DFT results

MoPtSe2Te2 (P-3m1) | r2SCAN+rVV10 | average volume per atom 24 Å³ per atom
RbCd4As3 (R-3m) | r2SCAN with spin–orbit coupling (remark: The undoped crystal's own electrons and holes change the coefficient by 10 μV/K or more up to 10¹⁹ per cm³ at 300 K, up to 10²⁰ at 600 K and up to 10²⁰ at 900 K, and the second set's often at heavier doping and lower temperature too. Those values, of which some even have their sign reversed, hang on the gap, and on giving electrons and holes the same relaxation time. r2SCAN usually makes a gap too narrow) | intrinsic Seebeck coefficient along the a axis at room temperature -105 uV/K | intrinsic Seebeck coefficient along the a axis at 600 K -85 uV/K | intrinsic Seebeck coefficient along the a axis at 900 K -73 uV/K | intrinsic Seebeck coefficient along the c axis at room temperature 189 uV/K | intrinsic Seebeck coefficient along the c axis at 600 K 173 uV/K | intrinsic Seebeck coefficient along the c axis at 900 K 140 uV/K
EuB2O4 (Pbcn), at 300 K | r2SCAN | isochoric heat capacity Cv 2.07 MJ/(m³ K)
SrGe6N8 (Imm2) | HSE06 | optical permittivity ε_opt 4.77 | refractive index (RI) 2.18 | birefringence Δn 0.045 | optical reflectivity at photon energies below E_g 0.138 | α_e 27.1 Å³ per formula unit
NaBiMgCl6 (P-31c) | r2SCAN+rVV10 | nearest-neighbour Mg–Cl distance 2.51 angstrom | nearest-neighbour Bi–Cl distance 2.72 angstrom | nearest-neighbour Na–Cl distance 2.81 angstrom
Mg3NF3 (Pm-3m), neutral missing fluorine atom (V(F)), F-rich conditions | r2SCAN | defect formation enthalpy ΔH_f 6.9 eV
CaPd6Al4 (P-6m2) | r2SCAN | average volume per atom 16 Å³ per atom
sulvanite Cu3NbTe4 | r2SCAN+rVV10 | shear modulus G 12 GPa | Young's modulus of elasticity 33 GPa
NaPdPaTe3 (Cmcm) | r2SCAN+rVV10 | nearest-neighbour Pd–Te distance 2.68 angstrom | nearest-neighbour Pa–Te distance 3.03 angstrom | nearest-neighbour Na–Te distance 3.26 angstrom
DyBi2O4Cl (P4/mmm), mobile holes (h⁺) | r2SCAN with spin–orbit coupling | S at carrier concentration 1e+18 cm⁻³ and T = 900 K 764 uV/K | S at carrier concentration 1e+19 cm⁻³ and T = 900 K 566 uV/K | S at carrier concentration 1e+20 cm⁻³ and T = 900 K 370 uV/K | S at carrier concentration 1e+21 cm⁻³ and T = 900 K 189 uV/K
TlBa2PbO6 (C2/m) | r2SCAN | average volume per atom 16 Å³ per atom
ordered Ag2Te0.5S0.5 (C2/c) | HSE06 | theoretical bandgap energy 0.0 eV